r2SCAN+rVV10 predicts that AgAlSe<sub>4</sub>Sn (space group I-4) has an electron mass (in the ab plane) of 0.18 m_e and an electron mass (along c) of 0.34 m_e. r2SCAN meta-GGA gives Mo<sub>3</sub>O<sub>12</sub>Rb<sub>2</sub>Se (space group P6<sub>3</sub>) an electron mass (in the ab plane) of 6.0 m_e. r2SCAN+rVV10 gives AgBi<sub>2</sub>S<sub>6</sub>U (space group R3) an electron mass (in the ab plane) of 7.8 m_e and an electron mass (along c) of 32 m_e. r2SCAN+U gives MgO<sub>8</sub>P<sub>2</sub>SrV (space group P-1) an electron mass (at 23° from a) of 0.46 m_e, an electron mass (at 6° from [111]) of 0.53 m_e and an electron mass (at 11° from [01−1]) of 0.54 m_e. r2SCAN+rVV10 gives C<sub>36</sub>H<sub>34</sub>N<sub>4</sub>O<sub>4</sub> (space group P-1) an electron mass (at 9° from the normal to the bc plane) of 18 m_e and an electron mass (at 7° from b) of 41 m_e. r2SCAN meta-GGA predicts that LiO<sub>12</sub>P<sub>4</sub>Rh (space group C2/c) has an electron mass (along c) of 0.72 m_e and an electron mass (along b) of 0.96 m_e. r2SCAN+rVV10 predicts that chromium trioxide (space group C2/c) has an electron mass (at 7° from the normal to the ab plane) of 6.5 m_e and an electron mass (at 7° from a) of 18 m_e. r2SCAN+rVV10 gives US4Cl (space group P-1) an electron mass (at 3° from a) of 2.4 m_e and an electron mass (at 18° from the normal to the ab plane) of 28 m_e. r2SCAN meta-GGA gives F<sub>2</sub>OSn (space group P2<sub>1</sub>) an electron mass (along b) of 0.33 m_e and an electron mass (across that direction) of 0.38 m_e. r2SCAN+U+rVV10 predicts that Cl<sub>6</sub>InSnV (space group P312) has an electron mass (in the ab plane) of 3.0 m_e and an electron mass (along c) of 5.1 m_e. r2SCAN+rVV10 predicts that C7H12AgN5S3 (space group P-1) has an electron mass (at 4° from [01−1]) of 1.5 m_e, an electron mass (at 18° from [111]) of 2.7 m_e and an electron mass (at 10° from a) of 7.3 m_e. r2SCAN+rVV10 predicts that C12H13N3 (space group P-1) has an electron mass (at 14° from [10−1]) of 3.0 m_e, an electron mass (at 19° from the normal to the bc plane) of 3.9 m_e and an electron mass (at 5° from b) of 5.6 m_e. r2SCAN meta-GGA gives CaEu<sub>3</sub>Nb<sub>2</sub>O<sub>9</sub> (space group P-3m1) an electron mass (in the ab plane) of 0.88 m_e and an electron mass (along c) of 1.3 m_e. r2SCAN+U predicts that CaFeO<sub>14</sub>P<sub>4</sub>V (space group P1) has an electron mass (at 2° from b) of 34 m_e. r2SCAN+U predicts that BaF<sub>6</sub>InMo (space group P-3) has an electron mass (in the ab plane) of 3.0 m_e and an electron mass (along c) of 0.32 m_e. r2SCAN+rVV10 gives C<sub>14</sub>H<sub>14</sub>N<sub>2</sub>O<sub>4</sub> (space group P-1) an electron mass (at 14° from b) of 2.5 m_e and an electron mass (at 15° from the normal to the bc plane) of 7.2 m_e. r2SCAN meta-GGA gives CCe<sub>2</sub>N<sub>2</sub>O<sub>2</sub> (space group P6<sub>3</sub>/mmc) an electron mass (in the ab plane) of 4.5 m_e. r2SCAN meta-GGA gives Sr2CuZn2P3 (space group P63/mmc) an electron mass (in the ab plane) of 0.70 m_e and an electron mass (along c) of 0.40 m_e. r2SCAN meta-GGA gives RbAgMg2F6 (space group P4/mmm) an electron mass (in the ab plane) of 0.61 m_e and an electron mass (along c) of 0.88 m_e. r2SCAN meta-GGA predicts that Ag<sub>2</sub>BeS<sub>4</sub>Sn (space group I-4) has an electron mass (in the ab plane) of 0.24 m_e and an electron mass (along c) of 0.22 m_e. r2SCAN meta-GGA predicts that AuCrGeS<sub>3</sub> (space group Cmcm) has an electron mass (along c) of 0.43 m_e, an electron mass (along a) of 2.6 m_e and an electron mass (along b) of 6.8 m_e. r2SCAN+rVV10 predicts that Br<sub>6</sub>CaHgK<sub>2</sub> (space group R3) has an electron mass (in the ab plane) of 0.71 m_e and an electron mass (along c) of 0.54 m_e. r2SCAN meta-GGA predicts that EuIO<sub>6</sub>Zn (space group P312) has an electron mass (in the ab plane) of 8.8 m_e and an electron mass (along c) of 6.2 m_e. r2SCAN meta-GGA gives Cu2FeGeSe4 (space group I-42m) an electron mass (in the ab plane) of 1.0 m_e and an electron mass (along c) of 8.1 m_e. r2SCAN+rVV10 gives Al<sub>2</sub>BrClS<sub>2</sub> (space group Cm) an electron mass (along b) of 0.20 m_e, an electron mass (at 10° from c) of 1.9 m_e and an electron mass (at 10° from the normal to the bc plane) of 11 m_e. r2SCAN meta-GGA gives As<sub>2</sub>O<sub>8</sub>RaZr (space group C2/m) an electron mass (along b) of 0.63 m_e, an electron mass (along a) of 1.1 m_e and an electron mass (normal to the ab plane) of 50 m_e. r2SCAN meta-GGA gives HoK<sub>3</sub>O<sub>8</sub>P<sub>2</sub> (space group P2<sub>1</sub>/m) an electron mass (along b) of 0.54 m_e, an electron mass (at 13° from the normal to the bc plane) of 0.60 m_e and an electron mass (at 13° from c) of 0.62 m_e. r2SCAN meta-GGA predicts that TlBa2O3Br (space group P4/nmm) has an electron mass (in the ab plane) of 0.26 m_e and an electron mass (along c) of 0.54 m_e. r2SCAN meta-GGA gives copper germanate (space group P2<sub>1</sub>/c) an electron mass (at 5° from c) of 7.1 m_e, an electron mass (along b) of 7.7 m_e and an electron mass (at 5° from the normal to the bc plane) of 20 m_e. r2SCAN meta-GGA gives F<sub>5</sub>ScTl<sub>2</sub> (space group C2/c) an electron mass (along b) of 0.54 m_e, an electron mass (at 6° from the normal to the bc plane) of 0.57 m_e and an electron mass (at 6° from c) of 0.78 m_e. r2SCAN+U+rVV10 gives F<sub>11</sub>OV<sub>3</sub> (space group P-1) an electron mass (along [1−10]) of 5.7 m_e. r2SCAN+rVV10 predicts that AgAuBr<sub>2</sub> (space group C2/m) has an electron mass (at 18° from [10−1]) of 0.33 m_e, an electron mass (along b) of 0.36 m_e and an electron mass (at 32° from [101]) of 2.3 m_e.